DFT results

Task: estimate the r2SCAN meta-GGA result for PtTa [No. 129].
Answer: unit cell volume 66.81 Å³, number of formula units Z 2 and volume per atom 16.70 Å³

Task: estimate the DFT (PBEsol) result for CsRb2TcO4 [I-4].
Answer: unit cell volume 350.8 Å³ and number of formula units Z 2

Task: estimate the SevenNet-l3i5 (machine-learned potential) result for AgMnTe2 [No. 160] (remark: not the ground state).
Answer: unit cell volume (hexagonal axes, Z = 3) 331.3 Å³

Task: estimate the r2SCAN+rVV10 result for CaPb4Te5 [I4/mmm].
Answer: unit cell volume (Z = 2) 677.4 Å³